r2SCAN meta-GGA run on Ta3NbC2As2 in P3m1 finished: real part of the relative permittivity at 633 nm = -0.53, optical dielectric constant (imaginary part, 633 nm) = 23
r2SCAN meta-GGA run on monoclinic Ba2MgSi2O7, 600 K finished: lattice contribution to the thermal conductivity along a within one grain of size 100 nm = 2.2 W/m·K, lattice thermal conductivity κL of an individual 100 nm crystallite along the b axis = 1.1 W/m·K, c-axis κph within one 100 nm crystallite = 2.4 W/m·K
r2SCAN meta-GGA run on CsRuRhP2 in I-4m2 finished: nearest-neighbour Rh–P distance = 2.31 Å, nearest-neighbour Ru–P distance = 2.31 Å, nearest-neighbour Cs–P distance = 3.69 Å
HSE06 with spin–orbit coupling run on Zn0.9375Mg0.0625O/Zn0.625Mg0.375O heterojunction, strained to Mg0.3125Zn0.6875O (0001) (remark: this method failed a lab check: barrier for holes) finished: valence band offset of the first layer with respect to the second layer = 0.297 eV
r2SCAN meta-GGA run on YPtSn in Pnma finished: number of 5p electrons per tin atom in filled states = 3.0, centre of gravity of the occupied Sn 5p states with respect to the Fermi energy = -3.15 eV
Stillinger-Weber (force field) run on Cd4ZnS4Se in R3m, (0001) in-plane biaxial strain of +1.2% finished: elastic strain energy = 3.010 meV/atom, average in-plane stress (tensile positive) = 1.629 GPa
GGA-PBEsol run on GeWF6 in R-3 finished: formation energy = -2.09 eV/atom
GGA-PBEsol run on Mg3MoN4 in C2/m finished: calculated direct gap Eg,dir = 2.121 eV
r2SCAN+rVV10 with HSE06 band edges run on ZnBeTe2 in Pmn21, point defect Zn(Te), 2a site at x = 0, y = 0.1, z = 0.38, growth conditions giving the lowest defect formation energy finished: formation energy for EF in the middle of the band gap = 2.88 eV
r2SCAN+D4 run on LuOF in P21/c finished: mean atomic volume = 13.2 A^3/atom
r2SCAN meta-GGA run on Co3NiAs12 in R-3 finished: formation energy = -0.25 eV/atom
r2SCAN+rVV10 shifted to the HSE06 gap run on Ba2ScUS6 in P21/c finished: refractive index extrapolated to infinite wavelength = 2.49, high-frequency relative permittivity = 6.18, refractive index n (λ = 589 nm) = 2.69, long-wavelength refractive-index anisotropy = 0.009, birefringence Δn at 589 nm = 0.009, photon energy at which the direct absorption coefficient reaches 1 μm⁻¹ = 2.87 eV